At the LAK level, AgAl₆IrNi₂Pt₂ in I4mm shows a density of electronic states g(E) within roughly 0.4 eV on either side of the Fermi level of 0.316 states/eV per atom.